With HSE06, we obtain for AlCuSSe (No. 24) a calculated VBM–CBM gap of 2.6 eV.